crystal  symmetry  method  remark  static dielectric constant
K4AgAuP2  C2/m, no. 12  DFT (PBEsol)  doubtful  12.6
ordered Sn0.25Si0.25Ge0.5O2  C2, no. 5  DFT (PBEsol)  -  5.8